Zn2MgSe3 in Cc, no. 9, Zn_Mg center, at the allowed chemical potentials that minimize its formation energy / r²SCAN with HSE06 band edges / energy of formation for net charge 0 with the electron chemical potential at the VBM: -0.03 eV
Fm-3m HfO2(111)/P4/ncc Sr3SiO5(101) heterointerface / r²SCAN+rVV10 with HSE06 band edges / barrier height for holes going from HfO2 to Sr3SiO5: -0.75 eV / barrier height for electrons going from Sr3SiO5 to HfO2: -0.93 eV
Cu3NiSr2Ge4 in P-4m2, no. 115 / DFT-r2SCAN / CIE 1976 lightness: 79 / CIELAB a* (+ red, − green): 1 / CIE b*: 20 / C* (CIELAB color): 20
wurtzite AlSb, temperature: 300 / DFT-HSE06 / lattice thermal conductivity along the c axis at room temperature (BTE, HSE06): 48.25 W/m-K; vs experiment: AlSb (zincblende, F-43m): thermal conductivity = 57 W/(m K) (298 K)
Sn2Sc in Cmcm, no. 63 / DFT-r2SCAN / rigidity modulus: 40.9 GPa / modulus of elasticity in tension: 102 GPa / Poisson ratio: 0.25 / mass density: 6.62 g/cc / bulk modulus B: 67.5 GPa / universal elastic anisotropy index: 0.40
In4PdMg in I4/mcm, no. 140 / DFT-r2SCAN / mass density: 7.34 g/cc / E_hull (compound itself excluded from the hull): -2 meV atom⁻¹ / atomisation energy per atom: 2.87 eV per atom / D(EF): 0.40 per eV per atom
InB4NAs4 in R3m, -2.4% biaxial strain in the (10-10) plane / MACE-MPA-0 (machine-learned potential) / wavenumber of the lowest-lying optical phonon at the Brillouin zone centre (negative if imaginary): 41.81 cm⁻¹
RuNiZr4 in I422, no. 97 / mBEEF / density of states within about 0.2 eV of the Fermi energy: 1.179 states/eV per atom